At the r2SCAN+rVV10 level, vanadyl arsenate (VO(AsO4)) [#15] shows a magnetic moment of 0.00 μB/atom.
According to r2SCAN+rVV10, Be2(BO3)Br [#5] has a magnetic moment of 0.00 μB/atom.
At the DFT (r2SCAN) level, LaAcO2F2 [#115] shows a magnetic moment of 0.00 μB/atom.
At the r2SCAN+U level, NaCuNiF6 [#149] (remark: the magnetic order is undecided) shows a magnetic moment of 0.44 μB/atom.
At the DFT (r2SCAN) level, BaAu [#63] shows a magnetic moment of 0.00 μB/atom.
At the DFT (r2SCAN) level, CsNaZrF6 [#216] shows a magnetic moment of 0.00 μB/atom.
According to r2SCAN+D4, HfTe4Cl6 [#2] has a magnetic moment of 0.00 μB/atom.
At the r2SCAN+U level, potassium ferrite (KFeO2) [#5] shows a magnetic moment of 0.00 μB/atom.